Crystal	Symmetry	System	Theory	Seebeck coefficient at 900 K (doping 1e+18 per cm³) [μV/K]	Seebeck coefficient at 900 K (doping 1e+19 per cm³) [μV/K]	Seebeck coefficient at 900 K (doping 1e+20 per cm³) [μV/K]	Seebeck coefficient at 900 K (doping 1e+21 per cm³) [μV/K]
O₄SeTe	Cc, #9	electrons in the conduction band	HSE06+SOC	-706	-508	-310	-123